{"compound": "Hf2Ti3In2", "space_group": "C2/m", "method": "r²SCAN", "DOS(EF) (with SOC) [per eV per atom]": 0.65}
{"compound": "URhGe", "space_group": "Pnma", "method": "r²SCAN", "number of electrons in occupied 4s states per Ge atom": 1.2, "DOS-weighted average of E − EF over occupied Ge 4s states [eV]": -9.00, "number of electrons in occupied 4p states per Ge atom": 2.6, "DOS-weighted average of E − EF over occupied Ge 4p states [eV]": -3.04}
{"compound": "Ag2 Ga1 Ge1 Sr1", "space_group": "I4mm, #107", "method": "r²SCAN", "modulus of the germanium nuclear quadrupole coupling e²Qq/h [MHz]": 25.0, "highest-frequency Ge NQR line [MHz]": 4.17}
{"compound": "Cd3 Mn1 Se4", "space_group": "P-43m, #215", "method": "r2SCAN+rVV10", "formation energy per atom [eV/atom]": -0.77}
{"compound": "Cs2 K2 O6 Rb1 Re1", "space_group": "C2/m, #12", "method": "r²SCAN", "electron density-of-states effective mass [m_e]": 0.96, "effective density of states at the conduction band edge at 300 K [per cm³]": 2.4e+19, "E_CB2 − E_CB1 [eV]": 0.40, "effective hole mass [m_e]": 8.8, "mdh* [m_e]": 19, "valence-band effective DOS at 300 K [per cm³]": 2e+21}
{"compound": "Cu2 Ta1 Zn3(110) surface", "space_group": "P4/mmm, #123", "system": "film 6.0 angstroms in thickness", "method": "HSE06", "computed electronic band gap [eV]": 0.00}
{"compound": "Ga5 Ni1 Sc6(010) surface", "space_group": "Cmmm, #65", "system": "film 13.9 angstroms in thickness", "method": "PET-OMat-S (machine-learned potential)", "surface energy σ [J m⁻²]": 1.06}
{"compound": "C8H5F3OS", "space_group": "P2_1/c, #14", "method": "r2SCAN+rVV10", "EFG Vzz (O) [×10²¹ V/m²]": -15.6, "(Vxx − Vyy)/Vzz at the O site": 0.19, "modulus of the oxygen nuclear quadrupole coupling e²Qq/h [MHz]": 9.63, "highest-frequency O NQR line [MHz]": 2.87, "EFG Vzz (S) [×10²¹ V/m²]": 18.0, "(Vxx − Vyy)/Vzz at the S site": 0.89}
{"compound": "Ge2 K2 O7 Zr1", "space_group": "C2/c, #15", "method": "r²SCAN", "average self-force constant of K [N/m]": 41, "average self-force constant of Zr [N/m]": 353, "average self-force constant of Ge [N/m]": 595, "average self-force constant of O [N/m]": 245}
{"compound": "perovskite-type EuRh3B", "method": "r²SCAN", "dNN(Rh–B) [Å]": 2.11, "dNN(Eu–Rh) [Å]": 2.98}
{"compound": "Ag10 Au1 Pt1", "space_group": "Fmmm, #69", "system": "+3% isotropic strain within the (100) plane", "method": "r²SCAN", "lowest Γ-point phonon frequency excluding acoustic modes (imaginary reported as negative) [cm^-1]": 36.80}
{"compound": "Bi2 Mg1 O6 V1", "space_group": "P2_1/c, #14", "method": "HSE06", "highest V on-site moment magnitude within atom-centered spheres [μ_B]": 0.79}
{"compound": "Cd2 Ga1 O4 Rb1", "space_group": "I-42m, #121", "method": "r²SCAN", "E_hull [meV atom⁻¹]": 82, "cohesive energy (E_coh) [eV/atom]": 3.69, "D_calc [g/cm3]": 5.98}
{"compound": "Co2 Cu2 Sb4 Ti3", "space_group": "P-4m2, #115", "system": "temperature: 300, bands: hse06, carriers: electrons, doping: 19", "method": "strained cells' stresses (r2SCAN)", "longitudinal elastic modulus (AMSET input) [GPa]": 201}
{"compound": "Y4CP", "space_group": "C2/c", "method": "r2SCAN+rVV10", "mean Y Bader volume [Å3]": 24.1, "mean C Bader volume [Å3]": 21.9, "mean P Bader volume [Å3]": 32.2}
{"compound": "Cr4 Mn1", "space_group": "I4/m, #87", "method": "r²SCAN", "Drude plasma energy ħΩ_p [eV]": 2.45, "RMS Fermi velocity [×10⁵ m/s]": 2.27, "resistivity–mean free path product (ρλ) [×10⁻¹⁶ Ω m²]": 20.6, "lowest free-carrier plasma energy [eV]": 2.42, "ħω_p (max) [eV]": 2.51, "best-axis ρλ [×10⁻¹⁶ Ω m²]": 20.3}